r2SCAN gives Fr2RbCmF6 (Fm-3m) a net magnetic moment of 7 μB per formula unit and a volume magnetization μ_0M of 0.34 T.

r2SCAN+U gives La3Fe2Cr2CmO12 (Pmm2) a net magnetic moment of 0.00 μB per formula unit.

r2SCAN+U predicts that Sr3Mn2CmO8 (Amm2) has a net magnetic moment of 0.00 μB per formula unit and a spin polarization at the Fermi level of 100 %.